## tetragonal HfPd6Ga in P4/mmm, tetragonal
r2SCAN results
energy above hull (E_hull): 1 meV atom⁻¹
E_coh: 4.93 eV/atom
DOS at EF: 0.31 per eV per atom
band-structure Sommerfeld coefficient γ_band: 5.84 mJ/(mol K²)
theoretical density: 12.08 g/cc
ΔEf with SOC: -0.703 eV/atom

## YTaNbIr2 in I-4m2
r2SCAN results
energy above hull (E_hull): 68 meV atom⁻¹
E_coh: 7.23 eV/atom
DOS at EF: 0.65 per eV per atom
band-structure Sommerfeld coefficient γ_band: 7.65 mJ/(mol K²)
theoretical density: 12.14 g/cc
ΔEf with SOC: -0.688 eV/atom

## tetragonal TiMo2Ga2 in P4/mbm, tetragonal
r2SCAN results
energy above hull (E_hull): 75 meV atom⁻¹
E_coh: 4.60 eV/atom
DOS at EF: 0.37 per eV per atom
band-structure Sommerfeld coefficient γ_band: 4.30 mJ/(mol K²)
theoretical density: 8.22 g/cc

## hexagonal CaMnAl9 in P63/mmc, hexagonal
r2SCAN results
energy above hull (E_hull): 55 meV atom⁻¹
E_coh: 3.55 eV/atom
DOS at EF: 0.38 per eV per atom
band-structure Sommerfeld coefficient γ_band: 9.8 mJ/(mol K²)
theoretical density: 2.86 g/cc

## tetragonal Hg3ZnSe4 in I-42m, tetragonal
r²SCAN+rVV10 results
energy above hull (E_hull): 24 meV atom⁻¹
E_coh: 2.21 eV/atom
DOS at EF: 0.002 per eV per atom
band-structure Sommerfeld coefficient γ_band: 0.048 mJ/(mol K²)
theoretical density: 7.51 g/cc
ΔEf with SOC: -0.383 eV/atom

## rhombohedral Ag3RuO3F3 in R3, rhombohedral
r2SCAN results
energy above hull (E_hull): 17 meV atom⁻¹
E_coh: 3.65 eV/atom
DOS at EF: 0.40 per eV per atom
band-structure Sommerfeld coefficient γ_band: 9.4 mJ/(mol K²)
theoretical density: 6.59 g/cc

## tetragonal Rh2TiAl in I4/mmm, tetragonal
r2SCAN results
energy above hull (E_hull): 0.0 meV atom⁻¹
E_coh: 5.87 eV/atom
DOS at EF: 0.31 per eV per atom
band-structure Sommerfeld coefficient γ_band: 2.96 mJ/(mol K²)
theoretical density: 8.31 g/cc

## cubic VRuIrAl in F-43m, cubic
r2SCAN results
energy above hull (E_hull): 43 meV atom⁻¹
E_coh: 6.16 eV/atom
DOS at EF: 0.64 per eV per atom
band-structure Sommerfeld coefficient γ_band: 6.04 mJ/(mol K²)
theoretical density: 11.44 g/cc
ΔEf with SOC: -0.732 eV/atom